In3GaPAs3 (No. 25) | PBE+D3(BJ) | cell volume V: 210.1 Å³ | number of formula units Z: 1 | volume per atom: 26.26 Å³